DFT results

Compound	Space group	Theory	Result
trigonal Cs3F2Cl	P-3m1, #164	GGA-PBEsol	unit cell volume (6 atoms) 183.0 Å³; volume per atom 30.49 Å³
trigonal Ca2EuO3	P-3m1, #164	r²SCAN	unit cell volume (Z = 1) 87.48 Å³
cubic U4Re7Si6	Im-3m, #229	GGA-PBE	unit cell volume 561.0 Å³; number of atoms in the cell 34
Heusler LuPd2Sn	-	MACE-MPA-0 (machine-learned potential)	unit cell volume 301.1 Å³; number of formula units Z 4; volume per atom 18.82 Å³